Simulation summary

formula	space group	method	unit cell volume [Å³]	number of formula units Z
Ti2Ge	P4/nmm, #129	r2SCAN	98.10	2